DFT results

At the r²SCAN level, Sr2Rh4Sn3As in P-4m2 shows a L* value of 78, a redness (a*) of 2, a colour coordinate b* of 9 and a chroma (C*_ab) of 9.
According to r²SCAN, Sc₂VInC in P4/mmm, no. 123 has a L* value of 75, a redness (a*) of 0.00, a colour coordinate b* of 0.00 and a chroma (C*_ab) of 0.00.
At the r²SCAN level, ZrPd₃Au₄ in Immm, no. 71 shows a L* value of 83, a redness (a*) of -4, a colour coordinate b* of 2 and a chroma (C*_ab) of 5.
According to r²SCAN, Y₂Cu₄SnGe₃ in P-4m2, no. 115 has a L* value of 78, a redness (a*) of 0.00, a colour coordinate b* of -2 and a chroma (C*_ab) of 2.
According to r²SCAN, ZrPS in P4/nmm, no. 129 has a L* value of 69, a redness (a*) of 2, a colour coordinate b* of 2 and a chroma (C*_ab) of 3.
At the r2SCAN+rVV10 level, K₈PaO₆ in R-3, no. 148 shows a L* value of 32, a redness (a*) of 6, a colour coordinate b* of -18 and a chroma (C*_ab) of 19.
According to r²SCAN, La₂Pt₄GaAl in P-3m1, no. 164 has a L* value of 71, a redness (a*) of 7, a colour coordinate b* of -1 and a chroma (C*_ab) of 8.
At the r²SCAN level, EuPd2P2 in I4/mmm shows a L* value of 73, a redness (a*) of -2, a colour coordinate b* of 7 and a chroma (C*_ab) of 7.
According to r²SCAN, CoRh₄CuGa₂ in P4/mmm, no. 123 has a L* value of 81, a redness (a*) of 0.00, a colour coordinate b* of 2 and a chroma (C*_ab) of 2.
At the r²SCAN level, Li4MgPt2Zn in P-4m2 shows a L* value of 87, a redness (a*) of -2, a colour coordinate b* of 11 and a chroma (C*_ab) of 11.
According to r²SCAN, Mg8Ag2Sn in C2/m has a L* value of 91, a redness (a*) of 1, a colour coordinate b* of -1 and a chroma (C*_ab) of 1.
According to r²SCAN, Sr₂Cu₃Ge₅ in Ibam, no. 72 has a L* value of 77, a redness (a*) of 0.00, a colour coordinate b* of 1 and a chroma (C*_ab) of 1.
According to r²SCAN, Rh7Pd in Fm-3m has a L* value of 92, a redness (a*) of 0.00, a colour coordinate b* of 3 and a chroma (C*_ab) of 3.
According to r²SCAN, BaSrMgNbO₆ in F-43m, no. 216 has a L* value of 33, a redness (a*) of -2, a colour coordinate b* of -9 and a chroma (C*_ab) of 9.
According to r²SCAN, ScGa₂ in I4₁/amd, no. 141 has a L* value of 83, a redness (a*) of -1, a colour coordinate b* of 3 and a chroma (C*_ab) of 3.
According to r²SCAN, Hf4C2BiTe in P-6m2 has a L* value of 77, a redness (a*) of 0.00, a colour coordinate b* of 11 and a chroma (C*_ab) of 11.